First-principles data

Formula & Symmetry & Functional & Bulk modulus B [GPa] \\
\hline
Ca$_{2}$MgIr$_{4}$P$_{3}$ & P$\bar{4}$m2, no. 115 & r2SCAN meta-GGA & 159 \\
Y$_{2}$Pd$_{2}$Al & C2/c, no. 15 & r2SCAN meta-GGA & 98 \\
MoAlGe & I4mm & PET-OMat-S (machine-learned potential) & 151 \\
HgMg3STe3 & R3m & MACE-MPA-0 (machine-learned potential) & 37 \\
LaBiO$_{2}$Se & I4mm, no. 107 & GGA-PBEsol & 77 \\
Ti$_{3}$NiZn$_{2}$ & P4mm, no. 99 & r2SCAN meta-GGA & 134 \\
BaHfP2 & R-3m & r2SCAN meta-GGA & 77 \\
Ag2PbTiS2Se2 & C2 & PET-MAD-S 1.6 (machine-learned potential) & 32 \\